Calculated properties

Crystal, Symmetry, Theory, R at λ = 450 nm [%], R at λ = 550 nm [%], R at λ = 633 nm [%], R at λ = 650 nm [%]
tetragonal Pd-Au-Al compound PdAuAl₄, #123, r2SCAN, 18, 79, 89, 90
monoclinic Sr-Ni-Cu-Zn compound Sr₂NiCu₆Zn, #12, r2SCAN, 60, 60, 60, 60
hexagonal Ti₄GaSiC₂, #187, r2SCAN, 45, 48, 51, 52
orthorhombic yttrium cobalt silicide (YCoSi₃), #65, r2SCAN, 45, 42, 42, 42
tetragonal Ba-Ag-Ga-Al compound Ba₂AgGa₃Al₄, #115, r2SCAN, 58, 58, 57, 57
HfPdPtCu, I-4m2, r2SCAN, 54, 49, 52, 53
tetragonal LaCo₂GeB, #107, r2SCAN, 46, 41, 50, 51
orthorhombic Ta-Nb-Ir compound Ta₂NbIr₃, #74, r2SCAN, 56, 51, 52, 53